Computed values

At the HSE06 level, Cl6 Co2 Zn1 [C2/c] shows a maximum absolute site-projected moment within Co spheres of 2.60 μ_B.

At the r²SCAN level, an orthorhombic YNiO3(001) slab shows an E_surf of 1.6 J/m2.

At the r²SCAN level, As1 Gd1 Pt1 [P63/mmc] shows a 5d orbital population per Gd atom (occupied states) of 2.0, a mean energy of the filled gadolinium 5d states measured from the Fermi level of -3.21 eV, a 4f orbital population per Gd atom (occupied states) of 7.1, a mean energy of the filled gadolinium 4f states measured from the Fermi level of -5.58 eV, a 5d orbital population per Pt atom (occupied states) of 8.9 and a mean energy of the filled platinum 5d states measured from the Fermi level of -3.68 eV.

According to r²SCAN, CaTiTeO6 [P312] has a band center of the strongest IR absorption of 316 1/cm, a maximum IR mode intensity of 2339 km/mol, an infrared intensity sum of 8281 km/mol and a highest longitudinal-optic (LO) polar mode frequency of 747 1/cm.

At the r²SCAN+U+rVV10 level, monoclinic CrCl3 shows a C11 of 74.9 GPa, a C12 of 20.9 GPa, a C13 of 6.2 GPa, a C22 of 75.7 GPa, a C23 of 6.0 GPa and a C33 of 28.5 GPa.

According to r²SCAN, Rh14IrPt [Amm2] has a 4d orbital population per Rh atom (occupied states) of 8.1, a mean energy of the filled rhodium 4d states measured from the Fermi level of -3.15 eV, a 5d orbital population per Ir atom (occupied states) of 7.8, a mean energy of the filled iridium 5d states measured from the Fermi level of -3.66 eV, a 5d orbital population per Pt atom (occupied states) of 8.8 and a mean energy of the filled platinum 5d states measured from the Fermi level of -4.21 eV.

According to r²SCAN+U, Mn1 O2 Tl1 [P-1] has a density ρ of 6.70 g/cm³ and a decomposition energy (negative if stable) of 22 meV atom⁻¹.

At the HSE06 level, W3MoGe2Si6 [C2/m] shows a bulk elastic modulus of 227 GPa.

According to MACE-MPA-0 (machine-learned potential), LuScV2O8 [I-4m2] has a volume per atom of 13 A^3/atom.

At the r²SCAN with HSE06 band edges level, V_Ba in Ba1 F1 P1 Zn1 [P4/nmm] (in the growth that favours it most) shows an E_f(q = 0, EF = E_VBM) of 3.30 eV, an E_f(q = -1, EF = E_VBM) of 3.35 eV and an E_f(q = -2, EF = E_VBM) of 3.54 eV.

According to r²SCAN, Y2PtAl [P21/m] has a nearest-neighbour Pt–Al distance of 2.71 angstrom and a nearest-neighbour Y–Pt distance of 2.88 angstrom.

According to PBEsol, Ag2 Ni2 Sb1 Sn1 [P4mm] has a calculated E_gap of 0.0 eV.

According to r²SCAN, KPbGaF6 [P312] has a hole eff. mass (ab plane) of 5.3 m_0 and a hole effective mass along c of 33 m_0.

At the r²SCAN+rVV10 shifted to the HSE06 gap level, C13H12ClNO3S [P-1] shows a threshold energy for direct absorption of 1 per micrometer of 4.20 eV, a calculated excess of the optical onset over the energy gap of 0.05 eV, a threshold energy for direct absorption of 10 per micrometer of 4.32 eV, a direct absorption coefficient at 589 nm of 0.00 per μm and a limiting efficiency of a 0.5-micrometre-thick solar cell based on the direct absorption spectrum of 0.0 %.

According to r²SCAN, Cu1 Pd3 Pt4 [C2/m] has a C44 of 103 GPa, a C55 of 55.8 GPa, a C66 of 84.8 GPa, a C15 of -6.7 GPa, a C25 of -11.2 GPa and a C35 of 11.3 GPa.

At the HSE06 level, Al1 F3 [Cmcm] shows a high-frequency dielectric constant of 1.78, an optical refractive index of 1.34, a double refraction of 0.007, a below-gap reflectance of 0.021 and an electronic polarizability of 2.42 Å³ per formula unit. Measurements on Al1 F3 (R-3c) find a refractive index of 1.38 (average index).

At the r²SCAN level, SrCu2Ga [R-3m] shows a bulk elastic modulus of 60 GPa.

At the PBEsol with spin–orbit coupling level, Au2 In3 Rh1 Y3 [P-62m] shows a phonon energy ħω below which 50% of the resistivity ρ(77 K) arises of 5.8 meV.

At the r²SCAN level, TiPtZn [Cmcm] shows an avg. Bader charge (Ti) of 1.56 e, an avg. Bader charge (Pt) of -1.70 e and an avg. Bader charge (Zn) of 0.14 e.

According to r²SCAN, Ac3 Ga5 O14 Pb1 [P321] (at 300 K) has a κ_lat (a axis) of 1.1 W/m-K, a κL along b of 1.1 W/m-K and a lattice thermal conductivity along the c axis of 1.7 W/m-K.

According to r²SCAN, B9 Ba1 Li1 O15 [R3c] has a calculated E_gap of 6.2 eV.

According to HSE06, As1 Au1 O6 Sr2 [C2/m] (+0.75% biaxial strain in the (010) plane) has a calculated E_gap of 3.2 eV.

At the r²SCAN level, Ca1 Mn1 O8 Se2 [C2/m] (on the lattice of CaMnS2O8) shows a lowest optical phonon frequency at Γ (imaginary shown as negative) of -90.45 1/cm.

At the r²SCAN+rVV10 level, C9H10N4O2 [P-1] shows a bulk elastic modulus of 13 GPa.